Calculated properties

With r2SCAN+rVV10, we obtain for ZnGa2Te3S (P1) a volume of 27.7 Å3/atom.
With r²SCAN, we obtain for TlGaSe$_2$O$_8$ (No. 12) an energy above the hull (EAH) of 0.0 meV/atom, an E$_{coh}$ of 3.76 eV per atom, a ρ of 5.09 g cm⁻³ and a DFT+SOC formation energy of -1.014 eV per atom.
Calculations on stannite InZn$_2$CuSe$_4$ with r²SCAN yield a volume of 23.6 Å3/atom.
Calculations on Y on Ca's site in CaSeO4 (I41/a) (in equilibrium with the phases into which the crystal would decompose) with r2SCAN with HSE06 band edges (remark: further charges may be stable) yield a defect formation energy E^f for a mid-gap Fermi level of 0.31 eV.
With r²SCAN, we obtain for CaGeI$_4$ (No. 12) (remark: doubtful) a hole conductivity effective mass (directional harmonic mean) of 0.978 m0.
Calculations on Bi$_2$YO$_4$I (No. 123) (for T = 300 K) with r²SCAN yield a median speed of the phonons responsible for heat conduction along the hardest heat-flow direction of 1.3 km/s and a median τ$_{ph}$ (heat carriers, lowest-κ direction) of 35 ps.
Calculations on La4Te3S (R-3m) with r2SCAN+rVV10 yield an imaginary dielectric function ε$_2$ (interband only) at 0.5 eV of 75, an imaginary dielectric function ε$_2$ (interband only) at 0.75 eV of 28, an imaginary dielectric function ε$_2$ (interband only) at 1 eV of 9.7, an imaginary dielectric function ε$_2$ (interband only) at 1.25 eV of 5.1, an imaginary dielectric function ε$_2$ (interband only) at 1.5 eV of 3.8 and an imaginary dielectric function ε$_2$ (interband only) at 2 eV of 3.2.
Calculations on MgNi2Sb (Fm-3m) with r²SCAN yield an imaginary dielectric function ε$_2$ (interband only) at 3 eV of 12 and an imaginary dielectric function ε$_2$ (interband only) at 5 eV of 9.0.
Calculations on Ir$_4$WV$_3$ (No. 65) with r²SCAN yield an unscreened Drude plasma energy of 5.32 eV, a minimum principal-axis bare plasma energy ħω_p,min of 4.35 eV, a solar energy absorption of an opaque layer of 37 %, a visible light transmittance of a 10 nm film of 11 %, a width of the hyperbolic frequency range of 0.00 eV and an average interband contribution to Im(ε) in the 800–2500 nm range of 42.
With r²SCAN, we obtain for Ga$_2$Mg$_2$Ca$_2$Sr (No. 166) a Bader partial charge averaged over Sr sites of 1.32 e, a Bader partial charge averaged over Ca sites of 1.24 e, a Bader partial charge averaged over Mg sites of 1.11 e and a Bader partial charge averaged over Ga sites of -3.00 e.
With SevenNet-l3i5 (machine-learned potential), we obtain for Nb2MoPt (Fm-3m) a wavenumber of the lowest-lying optical phonon at the Brillouin zone centre (negative if imaginary) of 51.94 cm^-1.
Calculations on Al$_3$In$_4$As$_2$Sb$_5$ (No. 160) with HSE06 yield a ΔH$_f$ of -0.27 eV per atom.
Calculations on C14H10BrN3 (Cc) with r2SCAN+rVV10 shifted to the HSE06 gap yield a n at 589 nm along the indicatrix axis 39° from the crystallographic c axis of 1.65, an index of refraction for b-polarized light (589 nm) of 2.36 and a refractive index at 589 nm in a direction 40° from the a axis of 2.68.
With r²SCAN, we obtain for MgGe$_2$S$_2$Se (No. 71) (remark: doubtful) a hole conductivity effective mass (directional harmonic mean) of 0.144 m0.
Calculations on Sc2Mn3RhSi4 (P-4m2) with r²SCAN yield a magnetization M of 0.14 μB/atom.
Calculations on IrIn2 (Fddd) with PBEsol yield a DOS within ~0.4 eV of E$_F$ of 0.534 states/eV per atom.
With r2SCAN+rVV10, we obtain for Ge$_{14}$As$_8$Se$_{78}$ glass (remark: a learned potential made the glass; this method failed its lab check; its conductivities tend to be low) a harmonic Allen-Feldman heat conductivity at 300 K of 0.129 W m-1 K-1 and a thermal diffusivity D at T = 300 K of 0.102 mm²/s.
Calculations on SbAsO$_4$ (No. 11) with r2SCAN+rVV10 shifted to the HSE06 gap yield a direct absorption edge (α = 1 μm⁻¹) of 4.91 eV, a calculated absorption edge offset above E$_g$ of 0.21 eV, a direct absorption edge (α = 10 μm⁻¹) of 5.00 eV, an α at 589 nm (direct transitions only) of 0.00 per μm and a limiting efficiency of a 0.5-micrometre-thick solar cell based on the direct absorption spectrum of 0.0 %.
Calculations on SnRhRuY (No. 216) with r²SCAN yield an Y 4d contribution to N(E$_F$) in states per eV per Y atom of 0.065, a Ru 4d contribution to N(E$_F$) in states per eV per Ru atom of 0.19, a Rh 4d contribution to N(E$_F$) in states per eV per Rh atom of 0.12, a Sn 5s contribution to N(E$_F$) in states per eV per Sn atom of 0.001 and a Sn 5p contribution to N(E$_F$) in states per eV per Sn atom of 0.047.
Calculations on Bi$_3$O$_5$ (No. 2) with r2SCAN shifted to the HSE06 gap yield a calculated absorption edge offset above E$_g$ of 0.16 eV, a direct absorption edge (α = 10 μm⁻¹) of 2.55 eV, an α at 589 nm (direct transitions only) of 0.00 per μm and a limiting efficiency of a 0.5-micrometre-thick solar cell based on the direct absorption spectrum of 14.2 %.
Calculations on amorphous Sb27Ge22Sn15Te36 with r2SCAN+rVV10 (remark: a learned potential made the glass) yield a mass density of 5.90 g cm⁻³.
Calculations on HgAs$_2$Cl$_6$ (No. 15) with r2SCAN+rVV10 yield a ħω_p of 2.33 eV, a root-mean-square Fermi velocity of 4.81 ×10⁵ m/s, a λ × ρ$_0$ of 68.8 ×10⁻¹⁶ Ω m², a minimum plasma energy ħω_p of 0.15 eV, a maximum Drude plasma frequency of 4.04 eV and a figure of merit ρλ along the optimal transport axis of 23.2 ×10⁻¹⁶ Ω m².
Calculations on AlSrON (No. 29) with r²SCAN yield a phonon frequency ω of the mode with the highest Raman intensity of 623 cm^-1, an area fraction of the most intense Raman line in per cent of 23, a scattering efficiency of the most intense Raman band of 53 ×10⁻⁹ per cm per sr, a spectrally integrated Raman efficiency (all bands) of 230 ×10⁻⁹ per cm per sr and a ⟨ε$_∞$⟩ of 3.86.
Calculations on NaSbSe2 (R-3m) (-1.5% biaxial strain in the (11-20) plane) with r²SCAN yield a ΔE vs. the undeformed cell of 3.047 meV/atom and a half-trace of the in-plane stress tensor (compression negative) of -1.293 GPa.